Within DFT-r2SCAN, CmCrPo2O (C2/m) is found to have a computed band gap in the presence of spin-orbit coupling of 0.00 eV.
tetragonal La₃RuTe₂ (I4/mmm) was studied in r2SCAN+rVV10, where its computed band gap in the presence of spin-orbit coupling equals 0.00 eV.